Calculated properties

SnKRb2F8 in P2/m was studied in DFT-r2SCAN, where its volume of the unit cell equals 233.2 Å³, its number of atoms in the cell equals 12 and its volume per atom equals 19.43 Å³.

VHg2O4 in Fd-3m was studied in PBE+U, where its cell volume V equals 837.8 Å³, its number of atoms in the cell equals 56 and its volume per atom equals 14.96 Å³.

bismuth antimonate in I4_1/a was studied in DFT-HSE06, where its unit cell volume equals 325.6 Å³ and its number of formula units Z equals 4.

Al3RhRu2 in Cmmm was studied in r2SCAN+rVV10, where its cell volume V equals 157.8 Å³ and its number of formula units Z equals 2.

NbTiMoS6 in P3m1 was studied in r2SCAN+rVV10, where its unit-cell volume equals 169.8 Å³, its number of formula units Z equals 1 and its volume per atom equals 18.87 Å³.

Rb8EuTe5 in I-4 was studied in DFT-PBE, where its conventional cell volume (Z = 2) equals 1490 Å³.

ZrTb3As4 in Cmmm was studied in DFT-HSE06, where its conventional cell volume equals 375.6 Å³ and its number of atoms in the cell equals 16.

Within DFT-r2SCAN, AlNbTa14 in Cmmm is found to have a volume of the unit cell of 572.2 Å³ and a number of formula units Z of 2.

rock-salt MgS in Fm-3m was studied in DFT-PBE, where its cell volume V (Z = 4) equals 146.6 Å³.

TiZrSr2O6 in P4/mmm was studied in DFT-PBE, where its volume of the unit cell (10 atoms) equals 133.4 Å³ and its volume per atom equals 13.34 Å³.

LiNa2I3Br2 in C2/m was studied in r2SCAN+rVV10, where its volume of the unit cell equals 494.7 Å³ and its number of formula units Z equals 2.

GaNiPdZr in F-43m was studied in mBEEF, where its volume of the conventional unit cell (16 atoms) equals 242.5 Å³.